{"formula": "CrNi12Si3", "sg": "P4/mmm, no. 123", "xc": "DFT-r2SCAN", "log moment slope with log volume": 3.11, "hydrostatic bulk modulus [GPa]": 229}
{"formula": "Sc2NiPt3Si4", "sg": "P-4m2, no. 115", "xc": "DFT-r2SCAN", "log moment slope with log volume": 2.64, "hydrostatic bulk modulus [GPa]": 163}
{"formula": "La6CN2", "sg": "C2/m, no. 12", "xc": "r2SCAN+rVV10", "log moment slope with log volume": 0.85, "hydrostatic bulk modulus [GPa]": 42.4}
{"formula": "YMnSi", "sg": "P4/nmm, no. 129", "xc": "DFT-r2SCAN", "log moment slope with log volume": 0.62, "hydrostatic bulk modulus [GPa]": 85.4}
{"formula": "Ni5Si", "sg": "P-62m, no. 189", "xc": "DFT-r2SCAN", "log moment slope with log volume": 4.26, "hydrostatic bulk modulus [GPa]": 232}
{"formula": "V2RhPd6", "sg": "C2/m, no. 12", "xc": "DFT-r2SCAN", "log moment slope with log volume": 2.90, "hydrostatic bulk modulus [GPa]": 185}
{"formula": "LaIr2Sb2", "sg": "P4/nmm", "xc": "DFT-r2SCAN", "log moment slope with log volume": 4.24, "hydrostatic bulk modulus [GPa]": 137}
{"formula": "Co2Ni", "sg": "Cmcm", "xc": "DFT-r2SCAN", "log moment slope with log volume": 0.47, "hydrostatic bulk modulus [GPa]": 227}